Calculated properties

formula; space group; system; theory; remark; result; experimental value
BaY2O4; Fd-3m; -; HSE06 hybrid DFT; -; "clamped-ion dielectric permittivity ε(∞) 3.45; real part of the refractive index 1.86; birefringence Δn 0.000; normal-incidence reflectance below the band gap 0.090; clamped-ion polarisability 13.2 Å³ per formula unit"; -
Ca2PdSi; Amm2; -; r2SCAN meta-GGA; -; formation energy from the elements -0.66 eV atom⁻¹; -
ZnIn2GeN4; I-42m; -; r2SCAN meta-GGA; -; "second-order elastic constant C11 214 GPa; second-order elastic constant C12 126 GPa; second-order elastic constant C13 133 GPa; second-order elastic constant C33 215 GPa; second-order elastic constant C44 104 GPa; second-order elastic constant C66 101 GPa"; -
Hf3ScC4; R-3m, #166; -; r2SCAN meta-GGA; -; net spin moment 0.00 μ_B/atom; -
MnCsIO6; P312, #149; -; r2SCAN meta-GGA; -; "Vzz at the O nucleus 12.2 ×10²¹ V/m²; O quadrupolar asymmetry parameter ηQ 0.72; absolute value of the nuclear quadrupole coupling constant of oxygen 7.58 MHz; highest pure quadrupole resonance frequency of oxygen 2.10 MHz"; -
GaZn5Ni6; P2/m, #10; -; r2SCAN meta-GGA; -; "small-sphere absorption in water over the 400–700 nm range 25 μm²/μm³; small-sphere absorption in water over the 700–1350 nm range 5.4 μm²/μm³"; -
InP; P4_2/mnm, #136; (100) face, thickness t = 10.8 Å; OFR2; -; valence band maximum below the vacuum level 5.21 eV; InP (F-43m): surface ionisation energy 5.65 eV ((100) face, cleaned and annealed surface, UV photoemission)
Zr2Au6Al; C2/m; -; r2SCAN meta-GGA; -; "perceptual lightness L* 77; redness (a*) -2; b* 1; chroma C* 2"; -
PbFr2S2; P2_1/c, #14; -; r2SCAN+rVV10; -; "Pb–S nearest-neighbor distance 2.63 angstrom; Fr–S nearest-neighbor distance 3.51 angstrom"; -
GeSb2Te4(0001) (R-3m)/RbSmS2(0001) (R-3m) junction; -; -; r2SCAN+rVV10 with HSE06 band edges; 4f levels left out; "hole barrier from GeSb2Te4 into RbSmS2 -0.243 eV; electron barrier from RbSmS2 into GeSb2Te4 -3.11 eV"; -
CuZr2Ti; P4mm, #99; -; PET-MAD-S 1.6 (machine-learned potential); -; compression modulus 96 GPa; -
amorphous Si–Te (18 at.% Si and 82 at.% Te); -; -; r2SCAN+rVV10; "a learned potential made the glass; this method failed its lab check; its conductivities tend to be low"; "AF thermal conductivity at 100 K 0.118 W/m-K; AF thermal conductivity at 150 K 0.122 W/m-K; AF thermal conductivity at 200 K 0.124 W/m-K; AF thermal conductivity at 250 K 0.124 W/m-K; AF thermal conductivity at 400 K 0.125 W/m-K; AF thermal conductivity at 500 K 0.126 W/m-K"; -
Tl2SbBi; I-42d, #122; -; HSE06 hybrid DFT; -; formation energy from the elements 0.12 eV atom⁻¹; -
ZnNi2Sc8; C2/m, #12; -; r2SCAN meta-GGA; -; "second-order elastic constant C11 99.1 GPa; second-order elastic constant C12 40.6 GPa; second-order elastic constant C13 52.6 GPa; second-order elastic constant C22 116 GPa; second-order elastic constant C23 51.5 GPa; second-order elastic constant C33 87.0 GPa"; -
V2SiO5; Fddd, #70; -; r2SCAN+U shifted to the HSE06 gap; -; "direct absorption onset at α = 1 μm⁻¹ 3.30 eV; calculated onset–gap separation (E_onset − E_gap) 0.29 eV; direct absorption onset at α = 10 μm⁻¹ 3.50 eV; α at 589 nm (direct transitions only) 0.00 per μm; ideal PCE at 0.5 μm absorber thickness (direct transitions only) 2.3 %"; -
K2CuP4O12; Cc; -; r2SCAN shifted to the HSE06 gap; -; "589 nm refractive index for polarization 47° off the c-axis 1.53; refractive index for 589 nm light polarised at an angle of 36° to the a-axis 1.55; n (E ∥ b, λ = 589 nm) 1.57"; -
amorphous aluminum boron oxide (B/(Al+B) = 0.25); -; -; r2SCAN with HSE06's shift; a learned potential made the glass; "calculated Tauc gap 5.940 eV; n at 633 nm 1.625"; -
F-43m InSb(111)A on Fm-3m ZrO2(111); -; -; r2SCAN+rVV10 with HSE06 band edges; -; "hole barrier from InSb into ZrO2 4.17 eV; electron barrier from ZrO2 into InSb -0.73 eV"; -
Zn6RuMg2; C2/m, #12; -; r2SCAN meta-GGA; "has imaginary modes; without LO-TO splitting"; highest phonon wavenumber at q = 0 (without LO–TO splitting) 282 cm-1; -
HfTiSnC; P-6m2; -; r2SCAN meta-GGA; -; "perceptual lightness L* 74; redness (a*) 0.00; b* -2; chroma C* 2"; -
TaNb3Ru5Co; Cm; -; HSE06 hybrid DFT; doubtful: it includes the strain energy of another functional's geometry; mixing energy relative to Nb4Ru5Co and Ta4Ru5Co in the C2/m structure -1.210 meV/atom; -
Zn2SiAs3; Imm2, #44; -; r2SCAN meta-GGA; -; "small-sphere absorption in water over the 400–700 nm range 11 μm²/μm³; small-sphere absorption in water over the 700–1350 nm range 4.8 μm²/μm³"; -
CaSO4; Pmn2_1, #31; -; r2SCAN meta-GGA; -; electron effective mass m* 0.52 m_0; -
GeSb2Te4(0001) (R-3m)/BaF2(111) (Fm-3m) junction; -; -; r2SCAN+rVV10 with HSE06 band edges; -; "hole barrier from GeSb2Te4 into BaF2 4.26 eV; electron barrier from BaF2 into GeSb2Te4 -4.35 eV"; -
Rh6MnTi5; P2/m, #10; -; r2SCAN meta-GGA; -; "Ti 3d projected DOS at the Fermi level (states/eV per Ti atom) 1.06; Mn 3d projected DOS at the Fermi level (states/eV per Mn atom) 0.29; Rh 4d projected DOS at the Fermi level (states/eV per Rh atom) 0.39"; -
Ga2BeGeN4; Pc, #7; -; r2SCAN meta-GGA; -; mean atomic volume 10.2 A^3/atom; -
ZrHfCS; P6_3mc, #186; -; r2SCAN meta-GGA; -; "interband contribution to ε2 at 3 eV 8.6; interband contribution to ε2 at 5 eV 8.5"; -
Y4Ta2Si3C3; C2/c; -; r2SCAN meta-GGA; -; "Bader volume averaged over Y sites 15.0 Å^3; Bader volume averaged over Ta sites 14.2 Å^3; Bader volume averaged over Si sites 24.9 Å^3; Bader volume averaged over C sites 15.7 Å^3"; -
P42/mnm TiO2(110) on P4/nbm BaAl2Te4(100); -; -; r2SCAN+rVV10 with HSE06 band edges; -; "hole barrier from TiO2 into BaAl2Te4 -2.59 eV; electron barrier from BaAl2Te4 into TiO2 -1.23 eV"; -
Sr3C; Cmme, #67; -; HSE06 hybrid DFT; -; mean atomic volume 37.7 A^3/atom; -
Ti4GeSiC2; P-6m2, #187; -; PET-OMat-S (machine-learned potential); -; lowest zone-center optical phonon frequency (negative if imaginary) 111.1 cm-1; -
Na3Bi2Cl9; P321; -; r2SCAN+rVV10; -; electron effective mass m* 2.40 m_0; -